Calculated properties

Compound	Symmetry	Functional	Remark	Result
telluronevskite (Bi3TeSe2)	P-3m1	r²SCAN+D4	-	total spin moment 0.00 μB per formula unit
NaFeO2	Pna21	r²SCAN+U	-	net magnetic moment 0.00 μB/formula unit
orthorhombic AgCoCu	Imm2, #44	DFT (PBEsol)	another spin order may be lower	net moment 1.59 μB per formula unit
orthorhombic AgAuBa2	Amm2, #38	r2SCAN meta-GGA	-	total spin moment per formula unit 0.00 μB
trigonal Al15BGe16O48	P3, #143	r2SCAN meta-GGA	-	magnetic moment 0.00 μB/formula unit
monoclinic BiCs4InSn2	C2/c, #15	r2SCAN meta-GGA	-	total magnetic moment 0.00 μB/formula unit
MnCu2Al Heusler alloy	Fm-3m	AM05	-	net moment 3.49 μB per formula unit
hexagonal CCl2KY2	P63/mmc, #194	r2SCAN meta-GGA	-	total magnetic moment 0.00 μB/formula unit